DFT results

Calculations on TiSiC<sub>2</sub> (space group P-4m2, No. 115) (pressurized to 3 GPa) with DFT-r2SCAN yield a change in volume of -1.510 %.
Calculations on Hf<sub>2</sub>Pt<sub>2</sub>Co<sub>2</sub>ZnGa (space group P-4m2, No. 115) (pressurized to 1.5 GPa) with DFT-PBEsol yield a change in volume of -0.774 %.
With DFT-r2SCAN, we obtain for In<sub>5</sub>N<sub>4</sub>P (space group R3m, No. 160) (pressurized to 5 GPa) a change in volume of -3.878 %.
With DFT-r2SCAN, we obtain for Ta<sub>2</sub>TiWCo<sub>8</sub> (space group P-4m2, No. 115) (pressurized to 2 GPa) a change in volume of -0.883 %.
With rVV10, we obtain for HgP<sub>2</sub> (space group P6<sub>3</sub>/mmc, No. 194) (pressurized to 4 GPa) a change in volume of -11.70 %.
With DFT-HSE06, we obtain for SiO2 (space group R32) (at 10 GPa) a change in volume of -14.73 %.
With DFT-r2SCAN, we obtain for La2Zn5Al3 (space group P-4m2) (at 3 GPa) a change in volume of -3.603 %.
Calculations on Hf<sub>3</sub>Zr<sub>2</sub>S<sub>6</sub>Se<sub>4</sub> (space group P3m1, No. 156) (pressurized to 1 GPa) with r2SCAN+D3(BJ) yield a change in volume of -2.917 %.
Calculations on CoCu<sub>2</sub>In<sub>2</sub> (space group P3m1, No. 156) (pressurized to 8 GPa) with DFT-PBEsol yield a change in volume of -5.903 %.
With DFT-r2SCAN, we obtain for Mg<sub>5</sub>ZnO<sub>6</sub> (space group P-3m1, No. 164) (pressurized to 5 GPa) a change in volume of -2.673 %.
Calculations on GeMg4O5 (space group I4/mmm) (at 10 GPa) with DFT-r2SCAN yield a change in volume of -5.641 %.
Calculations on SiGe<sub>4</sub> (space group R-3m, No. 166) (pressurized to 1.5 GPa) with DFT-HSE06 yield a change in volume of -1.868 %.
With DFT-HSE06, we obtain for Cd<sub>5</sub>S<sub>4</sub>Se (space group R3m, No. 160) (pressurized to 6 GPa) a change in volume of -8.270 %.